Simulation summary

## rock-salt HgSe (space group Fm$\bar{3}$m), (210) slab, half a layer of HgSe termination above HgSe
r²SCAN results
shift of the outer Hg atoms toward the vacuum, relative to the slab midplane: -0.12 Å
shift of the outer Se atoms toward the vacuum, relative to the slab midplane: 0.04 Å

## half-Heusler YNiSb, (110) slab, YNiSb termination above YNiSb
r²SCAN results
shift of the outer Y atoms toward the vacuum, relative to the slab midplane: -0.03 Å
shift of the outer Sb atoms toward the vacuum, relative to the slab midplane: 0.08 Å
shift of the outer Ni atoms toward the vacuum, relative to the slab midplane: -0.22 Å

## rock-salt GdTe, (100) slab, GdTe termination above GdTe
r2SCAN+rVV10 results
shift of the outer Gd atoms toward the vacuum, relative to the slab midplane: -0.17 Å
shift of the outer Te atoms toward the vacuum, relative to the slab midplane: 0.19 Å

## CaP$_{4}$O$_{11}$ (space group P2$_{1}$/c), (10$\bar{1}$) slab, half a layer of O termination above half a layer of O and PO
r²SCAN results
shift of the outer O atoms toward the vacuum, relative to the slab midplane: 0.04 Å

## Ti$_{3}$C$_{2}$N (space group Immm), (010) slab, Ti$_{3}$C$_{2}$N termination above Ti$_{3}$C$_{2}$N
r²SCAN results
shift of the outer Ti atoms toward the vacuum, relative to the slab midplane: -0.11 Å
shift of the outer C atoms toward the vacuum, relative to the slab midplane: 0.02 Å
shift of the outer N atoms toward the vacuum, relative to the slab midplane: -0.02 Å

## C$_{12}$H$_{14}$O$_{16}$Zn$_{3}$ (space group P$\bar{1}$), (100) slab, ZnO termination above H
r2SCAN+rVV10 results
shift of the outer O atoms toward the vacuum, relative to the slab midplane: -0.11 Å
shift of the outer Zn atoms toward the vacuum, relative to the slab midplane: -0.59 Å

## HoAu$_{4}$ (space group I4/m), (110) slab, Au termination above Au and Ho
r²SCAN results
shift of the outer Au atoms toward the vacuum, relative to the slab midplane: -0.12 Å

## As2Te2S (space group R-3m), (0001) surface, ending in Te over As
r2SCAN+rVV10 results
shift of the outer Te atoms toward the vacuum, relative to the slab midplane: 0.01 Å

## SrAu$_{3}$Ga$_{4}$ (space group P4/mmm), (102) slab, Ga termination above AuGa
r²SCAN results
shift of the outer Ga atoms toward the vacuum, relative to the slab midplane: -0.02 Å

## Sc2TeS2 (space group Immm), (011) surface, ending in S over Sc
r2SCAN+rVV10 results
shift of the outer S atoms toward the vacuum, relative to the slab midplane: -0.05 Å

## NaLi$_{3}$BaB$_{6}$O$_{12}$ (space group R$\bar{3}$), (01$\bar{1}$2) slab, O termination above B
r²SCAN results
shift of the outer O atoms toward the vacuum, relative to the slab midplane: -0.99 Å

## Mn$_{3}$Nb$_{6}$O$_{11}$ (space group P$\bar{3}$m1), (10$\bar{1}$0) slab, half a layer of O termination above MnO
r2SCAN+U results
shift of the outer O atoms toward the vacuum, relative to the slab midplane: -0.08 Å

## perovskite-type TmRh3B, (111) surface, ending in half a plane of B over TmRh3
r²SCAN results
shift of the outer B atoms toward the vacuum, relative to the slab midplane: -0.12 Å

## PtO (space group P42/mmc), (101) surface, ending in O over 2 Pt
r²SCAN results
shift of the outer O atoms toward the vacuum, relative to the slab midplane: -0.05 Å

## WCoP$_{2}$ (space group P6$_{3}$/mmc), (10$\bar{1}$4) slab, P termination above P and W$_{2}$Co$_{2}$
r²SCAN results
shift of the outer P atoms toward the vacuum, relative to the slab midplane: -0.02 Å

## MgS (space group R3m), (11$\bar{2}$0) slab, MgS termination above MgS
r²SCAN results
shift of the outer S atoms toward the vacuum, relative to the slab midplane: 0.09 Å
shift of the outer Mg atoms toward the vacuum, relative to the slab midplane: -0.35 Å

## α-Bi$_{2}$Ti$_{4}$O$_{11}$, (20$\bar{1}$) slab, O (out of BiTiO$_{2}$) termination above BiTiO (out of BiTiO$_{2}$) and O
r²SCAN results
shift of the outer O atoms toward the vacuum, relative to the slab midplane: 0.05 Å

## Ru (space group P6$_{3}$/mmc), (10$\bar{1}$1) slab, half a layer of Ru termination above Ru and Ru
r²SCAN results
shift of the outer Ru atoms toward the vacuum, relative to the slab midplane: -0.19 Å

## CaFe2O4-type SrSc$_{2}$O$_{4}$, (100) slab, Sr termination above O
r²SCAN results
shift of the outer Sr atoms toward the vacuum, relative to the slab midplane: -0.19 Å

## Zr$_{5}$Sb$_{3}$ (space group Pnma), (100) slab, Zr termination above Zr, 2 Sb, 2 Zr, Sb and 2 Zr
r²SCAN results
shift of the outer Zr atoms toward the vacuum, relative to the slab midplane: -0.25 Å

## Sr$_{4}$BiPO (space group I4mm), (100) slab, Sr$_{4}$BiPO termination above Sr$_{4}$BiPO
r2SCAN+rVV10 results
shift of the outer P atoms toward the vacuum, relative to the slab midplane: -0.47 Å
shift of the outer O atoms toward the vacuum, relative to the slab midplane: -0.02 Å
shift of the outer Bi atoms toward the vacuum, relative to the slab midplane: 0.06 Å

## Au2Al (space group Pnma), (001) surface, ending in Au over Au and Al
r²SCAN results
shift of the outer Au atoms toward the vacuum, relative to the slab midplane: 0.03 Å

## Zn$_{4}$Ta$_{2}$O$_{9}$ (space group P$\bar{3}$c1), (10$\bar{1}$1) slab, O (out of 3 O) termination above Zn (out of Zn$_{2}$Ta), O, 2 O, ZnTa (out of Zn$_{2}$Ta), 2 O (out of 3 O) and Zn$_{2}$Ta
r²SCAN results
shift of the outer O atoms toward the vacuum, relative to the slab midplane: -0.11 Å

## Fe3GeTe2 (space group P63/mmc), (0001) surface, ending in Te over Fe
r2SCAN+rVV10 results
shift of the outer Te atoms toward the vacuum, relative to the slab midplane: 0.00 Å